Calculated properties

Crystal & Symmetry & Theory & Result \\
\hline
Sr$_8$AuSb$_5$ & I$\bar{4}$ & r2SCAN+rVV10 & mean Bader basin volume (Sr) 21.6 Å³; mean Bader basin volume (Au) 45.2 Å³; mean Bader basin volume (Sb) 53.8 Å³ \\
HfRuB$_4$ & Cmmm & DFT (r2SCAN) & mean Bader basin volume (Hf) 11.6 Å³; mean Bader basin volume (Ru) 13.3 Å³; mean Bader basin volume (B) 7.9 Å³ \\
Sc$_2$Nb & C2/m & DFT (r2SCAN) & mean Bader basin volume (Sc) 15.7 Å³; mean Bader basin volume (Nb) 34.3 Å³ \\
K$_2$SrIn$_7$ & Cmcm & DFT (r2SCAN) & mean Bader basin volume (K) 22.2 Å³; mean Bader basin volume (Sr) 21.6 Å³; mean Bader basin volume (In) 33.7 Å³ \\
Pd$_3$V$_2$S$_8$ & P$\bar{3}$m1 & r2SCAN+rVV10 & mean Bader basin volume (Pd) 16.8 Å³; mean Bader basin volume (V) 9.4 Å³; mean Bader basin volume (S) 26.8 Å³ \\
Tl$_2$CuCl$_2$F$_2$ & Cmce & r2SCAN+U+rVV10 & mean Bader basin volume (Tl) 27.3 Å³; mean Bader basin volume (Cu) 10.2 Å³; mean Bader basin volume (Cl) 28.5 Å³; mean Bader basin volume (F) 13.0 Å³ \\
Ca$_3$Ge$_2$N$_2$ & P2$_1$/m & DFT (r2SCAN) & mean Bader basin volume (Ca) 13.8 Å³; mean Bader basin volume (Ge) 27.8 Å³; mean Bader basin volume (N) 18.0 Å³ \\
Zr$_8$Ge$_2$C$_3$N$_3$ & P$\bar{3}$m1 & DFT (r2SCAN) & mean Bader basin volume (Zr) 12.6 Å³; mean Bader basin volume (Ge) 23.9 Å³; mean Bader basin volume (C) 14.3 Å³; mean Bader basin volume (N) 12.9 Å³ \\
Zn$_2$GaO$_2$N & Cmc2$_1$ & DFT (r2SCAN) & mean Bader basin volume (Zn) 10.7 Å³; mean Bader basin volume (Ga) 9.0 Å³; mean Bader basin volume (O) 13.0 Å³; mean Bader basin volume (N) 13.9 Å³ \\
MgVB$_4$ & Immm & DFT (r2SCAN) & mean Bader basin volume (Mg) 4.5 Å³; mean Bader basin volume (V) 9.1 Å³; mean Bader basin volume (B) 9.5 Å³ \\
Ca$_3$BN$_3$ & P4/mmm & DFT (r2SCAN) & mean Bader basin volume (Ca) 12.9 Å³; mean Bader basin volume (B) 3.7 Å³; mean Bader basin volume (N) 19.9 Å³ \\
Tl$_3$Tb$_2$HoS$_6$ & C2/m & r2SCAN+rVV10 & mean Bader basin volume (Tl) 29.3 Å³; mean Bader basin volume (Tb) 16.1 Å³; mean Bader basin volume (Ho) 15.2 Å³; mean Bader basin volume (S) 28.9 Å³ \\
Ca2Rh4SbAs3 & P-4m2 & DFT (r2SCAN) & mean Bader basin volume (Ca) 13.6 Å³; mean Bader basin volume (Rh) 20.1 Å³; mean Bader basin volume (Sb) 20.7 Å³; mean Bader basin volume (As) 19.4 Å³ \\
Li3(NH2)2I & Cmc21 & DFT (r2SCAN) & mean Bader basin volume (Li) 3.6 Å³; mean Bader basin volume (N) 20.4 Å³; mean Bader basin volume (H) 4.9 Å³; mean Bader basin volume (I) 54.7 Å³ \\
Ru(CO)$_6$(BF$_4$)$_2$ & I4/m & r2SCAN+rVV10 & mean Bader basin volume (Ru) 12.0 Å³; mean Bader basin volume (B) 1.0 Å³; mean Bader basin volume (C) 7.9 Å³; mean Bader basin volume (O) 17.7 Å³; mean Bader basin volume (F) 14.9 Å³ \\
tetragonal Ge1 Hg1 O4 Rb2 & I-4 & DFT (r2SCAN) & mean Bader basin volume (Rb) 24.4 Å³; mean Bader basin volume (Hg) 21.9 Å³; mean Bader basin volume (Ge) 8.4 Å³; mean Bader basin volume (O) 16.3 Å³ \\